Simulation summary

Cu$_{9}$Al in Pmma by r²SCAN -> cell volume V 234.2 Å³, number of formula units Z 2
Mg$_{2}$GePBr$_{5}$ in P3m1 by r2SCAN+rVV10 -> cell volume 234.7 Å³, number of atoms in the cell 9, volume per atom 26.08 Å³
lanthanum dititanate pyrochlore by HSE -> unit cell volume 1122 Å³, number of formula units Z 8, volume per atom 12.75 Å³
Ag2ZnMnO4 in P2/c by r2SCAN+U -> unit cell volume (Z = 2) 192.3 Å³
PbSrHf$_{2}$O$_{6}$ in P4/mmm by GGA-PBEsol -> unit cell volume (10 atoms) 137.9 Å³, volume per atom 13.79 Å³
La$_{2}$Zn$_{17}$ in R$\bar{3}$m by r²SCAN -> cell volume V (hexagonal axes) 930.2 Å³, number of formula units Z 3, volume per atom 16.32 Å³
Ti4PdPt3 in Fmm2 by GGA-PBEsol -> unit cell volume 482.7 Å³, number of atoms in the cell 32
CH$_{6}$N$_{4}$O$_{4}$ in P2$_{1}$/c by rVV10 -> cell volume (60 atoms) 524.0 Å³
GaAlO$_{3}$ in R$\bar{3}$c by r2SCAN+rVV10 -> volume of the conventional unit cell (hexagonal axes) 274.1 Å³, number of atoms in the cell 30
LaBiS$_{3}$ in P2$_{1}$/m by r2SCAN+rVV10 -> cell volume V (Z = 8) 989.2 Å³
NiZrWN4 in Cmcm by r²SCAN -> unit cell volume 352.5 Å³, number of atoms in the cell 28
Sc$_{2}$SbAsSe$_{6}$ in Pm by DFT-LDA -> cell volume V 242.8 Å³, number of atoms in the cell 10